Computed values

| Crystal | Space group | Functional | Remark | Result | measured |
|---|---|---|---|---|---|
| Sr3AcFe2O8 | Amm2 | r²SCAN+U | may be too low, without LO-TO splitting | highest phonon frequency ω_max 677 1/cm | - |
| Cs2BiWO4(PO4) | Ibca | r2SCAN | - | highest phonon frequency ω_max 1108 1/cm; mean phonon frequency 353 1/cm; Debye temp. (from avg. phonon frequency) 678 K; largest phonon band gap 147 1/cm; zero-point energy correction 65.7 meV/atom; specific heat at constant volume at 298 K 0.301 J/(g K) | - |
| CoGeTeO6 | P-31c | r²SCAN+U | - | highest phonon frequency ω_max 741 1/cm; mean phonon frequency 414 1/cm; Debye temp. (from avg. phonon frequency) 794 K; largest phonon band gap 17 1/cm; zero-point energy correction 77.0 meV/atom; specific heat at constant volume at 298 K 0.448 J/(g K) | - |
| zinc blende AlP | F-43m | r2SCAN | - | highest phonon frequency ω_max 500 1/cm; highest zone-center longitudinal optical phonon frequency 500 1/cm; mean phonon frequency 308 1/cm; Debye temp. (from avg. phonon frequency) 592 K; largest phonon band gap 0 1/cm; zero-point energy correction 57.4 meV/atom | zone-centre LO phonon = 62.1 meV, or 501 cm⁻¹ (zincblende), Debye temperature = 687 K (300 K) |